crystal, space group, system, functional, remark, result
BaMnCoP2, -, "(100) surface slab, thickness: approx. 8 Å", PBEsol+DMFT, -, largest lasting moment of a d shell in the paramagnet 3.017 μB; largest instantaneous moment of a d shell 3.258 μB
CoPt, I41/amd, -, PBEsol+DMFT, -, largest lasting moment of a d shell in the paramagnet 1.162 μB; largest instantaneous moment of a d shell 1.756 μB; mass enhancement of the quasiparticles 2.556
TaPd, P4/nmm, -1.6% [100] uniaxial strain, PBEsol+DMFT, -, largest lasting moment of a d shell in the paramagnet 0.000 μB; largest instantaneous moment of a d shell 0.820 μB; mass enhancement of the quasiparticles 1.007
TiTe, P-6m2, -, PBEsol+DMFT, -, largest lasting moment of a d shell in the paramagnet 0.125 μB; largest instantaneous moment of a d shell 1.704 μB; mass enhancement of the quasiparticles 1.327
InCoS2, R-3m, -, PBEsol+DMFT, -, largest lasting moment of a d shell in the paramagnet 0.064 μB; largest instantaneous moment of a d shell 1.284 μB; mass enhancement of the quasiparticles 1.085
HfVInC, P-3m1, -, PBEsol+DMFT, -, largest lasting moment of a d shell in the paramagnet 0.225 μB; largest instantaneous moment of a d shell 1.828 μB; mass enhancement of the quasiparticles 1.185
VNi, P4/mmm, -, PBEsol+DMFT, -, largest lasting moment of a d shell in the paramagnet 0.243 μB; largest instantaneous moment of a d shell 1.908 μB; mass enhancement of the quasiparticles 1.395
InCrO2, C2/m, "biaxial ε∥ = -0.75%, (010) plane", PBEsol+DMFT, -, largest lasting moment of a d shell in the paramagnet 2.919 μB; largest instantaneous moment of a d shell 3.062 μB
Hf2CrN3, Immm, "biaxial ε∥ = -0.75%, (001) plane", PBEsol+DMFT, -, largest lasting moment of a d shell in the paramagnet 2.305 μB; largest instantaneous moment of a d shell 2.742 μB
Mo2Ru3Co2, P3m1, "nickel dopant on a cobalt site (site 4 of 4), 25% Ni substitution", PBEsol+DMFT, -, largest lasting moment of a d shell in the paramagnet 0.918 μB; largest instantaneous moment of a d shell 1.767 μB
NbWS4, P2/m, -, PBEsol+DMFT, -, largest lasting moment of a d shell in the paramagnet 0.110 μB; largest instantaneous moment of a d shell 1.678 μB; mass enhancement of the quasiparticles 1.044
BaMo2F8, Immm, -, PBEsol+DMFT, not the ground state, largest lasting moment of a d shell in the paramagnet 2.877 μB; largest instantaneous moment of a d shell 2.969 μB